Calculated properties

When SeTe2Zr3 in R32, no. 155 is calculated with optPBE-vdW, the E_f is -1.00 eV per atom.